* SrPdSe2O6 in C2/c: DFT-r2SCAN second-order elastic constant C11 52.6 GPa, second-order elastic constant C12 31.2 GPa, second-order elastic constant C13 40.0 GPa, second-order elastic constant C22 101 GPa, second-order elastic constant C23 47.0 GPa, second-order elastic constant C33 86.4 GPa
* Ag2Sc in I4/mmm: DFT-r2SCAN λ_e-ph 0.15, partial λ of the lowest three phonon branches relative to λ_tot 39 %, critical temperature for superconductivity 0.00 K, anisotropic superconducting transition temperature 0.00 K, γ (with electron-phonon mass enhancement) 2.9 mJ/(K² mol of formula units), N_↑(E_F) + N_↓(E_F) 0.36 per eV per atom
* HfTiMn in Amm2: DFT-r2SCAN mean atoms-in-molecules (AIM) charge on Hf 0.78 e, mean atoms-in-molecules (AIM) charge on Ti 0.35 e, mean atoms-in-molecules (AIM) charge on Mn -1.13 e
* FeClF6 in P2_1: DFT-HSE06 calculated minimum vertical gap between the valence and conduction bands 5.08 eV
* Ru2BaO6 in P-31m, (10-11) facet, top layer 2 O, then Ru: DFT-r2SCAN magnetization integrated within the sphere around each topmost Ru atom 0.33 μB
* Ru5Nb2SiB2 in P4/mbm: DFT-r2SCAN 2p-projected electron count per B site in the occupied bands 2.4, E_F-referenced center of mass of the occupied B 2p partial DOS -4.56 eV
* Sr5Ti2N6 in C2/c: DFT-r2SCAN principal component of the electric field gradient at the titanium site 6.55 ×10²¹ V/m², η_Q(Ti) 0.32, magnitude of C_Q(Ti) 39.1 MHz, Ti NQR frequency ν_NQR (highest line) 8.30 MHz
* InZnNbTi in Pmmm: DFT-r2SCAN titanium 3d density of states at the Fermi energy per eV per titanium atom 1.04, niobium 4d density of states at the Fermi energy per eV per niobium atom 0.76, zinc 3d density of states at the Fermi energy per eV per zinc atom 0.011, indium 5s density of states at the Fermi energy per eV per indium atom 0.007, indium 5p density of states at the Fermi energy per eV per indium atom 0.15
* melt-quenched amorphous GeSiSbSe (atomic ratio Ge:Si:Sb:Se = 8:6:21:65): a learned potential mass density (ρ) 4.477 g cm⁻³, number of atoms per unit volume 31.945 atoms/nm³
* defect chalcopyrite CdAl2Te4 in I-4, Al on Cd's site, in the growth that favours it most: r2SCAN+rVV10 with HSE06 band edges E_f(q = +1, E_F = E_VBM) -1.21 eV, E_f(q = 0, E_F = E_VBM) 1.16 eV, E_f(q = -1, E_F = E_VBM) 3.24 eV
* HfZnSiO5 in C2/c: DFT-r2SCAN conduction-band effective mass 0.50 m0
* Bi5SbS3Te6, neutral S vacancy (site 1 of 3) in a sheet, 30-atom cell: DFT-r2SCAN (remark: doubtful: the cells may differ in a second way, such as a distortion that only some of them made, so their differences needn't come from the stated change) electron affinity 4.13 eV